DFT results

crystal  space group  method  result
Hg3Pb2S2Te3  Cm  BEEF-vdW  volume of the conventional unit cell 721.1 Å³; number of atoms in the cell 20
Ba2OsH6  Fm-3m  PET-OMat-S (machine-learned potential)  volume of the conventional unit cell (Z = 4) 533.8 Å³; volume per atom 14.83 Å³
Cs2Na2ZrS3Se  P1  PET-OMat-S (machine-learned potential)  volume of the conventional unit cell 351.1 Å³; number of formula units Z 1
KTbTe4  P4/nbm  DFT (r2SCAN)  volume of the conventional unit cell 413.5 Å³; number of formula units Z 2; volume per atom 34.46 Å³
NiRuPt4  P3m1  DFT (r2SCAN)  volume of the conventional unit cell 86.46 Å³; number of atoms in the cell 6
Zr6RuTeSe  P-6  rMS-RPBEl  volume of the conventional unit cell (9 atoms) 186.7 Å³
BaAg2SiSe4  I-42m  optB88-vdW  volume of the conventional unit cell (16 atoms) 433.2 Å³; volume per atom 27.08 Å³
TaNb3As2P2  Cm  DFT-PBE  volume of the conventional unit cell 269.3 Å³; number of formula units Z 2; volume per atom 16.83 Å³